First-principles data

Task: estimate the MACE-MPA-0 (machine-learned potential) result for Zr4PdPt3Ge4 (No. 6).
Answer: cell volume 208.3 Å³, number of atoms in the cell 12 and volume per atom 17.36 Å³

Task: estimate the r²SCAN result for TiVWB3 (Pmn21).
Answer: cell volume V 237.1 Å³ and number of atoms in the cell 24

Task: estimate the r²SCAN result for MgPd2Zn (Fm-3m).
Answer: unit cell volume 234.5 Å³ and number of atoms in the cell 16

Task: estimate the HSE06 result for SnGe2O6 (No. 162).
Answer: volume of the conventional unit cell (Z = 1) 90.54 Å³

Q: What does r²SCAN+rVV10 give for CsTlTe2 (No. 15)?
A: The unit-cell volume (64 atoms) is 2812 Å³.

Task: estimate the r²SCAN+rVV10 result for TlZnGaS4 (I-4).
Answer: unit cell volume 319.2 Å³, number of formula units Z 2 and volume per atom 22.80 Å³

Task: estimate the r²SCAN result for Ag5Al7 (No. 38).
Answer: unit cell volume 394.7 Å³ and number of atoms in the cell 24

Q: What does PBE give for CuFeC2O6 (No. 148)?
A: The cell volume V (hexagonal axes) is 295.2 Å³ and the number of formula units Z is 3.

Q: What does r²SCAN give for Ni4Zn (No. 87)?
A: The unit-cell volume (Z = 2) is 109.1 Å³.

Task: estimate the CHGNet 0.3.0 (machine-learned potential) result for MgCu2TiTe4 (No. 25).
Answer: unit cell volume (Z = 1) 234.1 Å³

Task: estimate the MACE-MPA-0 (machine-learned potential) result for Ga5P4Sb (No. 44).
Answer: volume of the conventional unit cell (20 atoms) 447.8 Å³ and volume per atom 22.39 Å³

Q: What does r²SCAN give for rhombohedral Sb (No. 166)?
A: The volume of the conventional unit cell (hexagonal axes) is 187.8 Å³, the number of atoms in the cell is 6 and the volume per atom is 31.30 Å³.